{"compound": "Mg12Cd2Zn4Ni3O21", "space_group": "Cm", "method": "r2SCAN+U", "energy lowering from the most stable collinear to a spiral spin structure [meV per magnetic atom]": 1.0, "magnitude of the spin-spiral wave vector q [° per nm]": 269, "spin-spiral period length 2π/q [angstrom]": 13, "deviation from collinearity of the nearest mutually rotated spins in the spin spiral [°]": 83}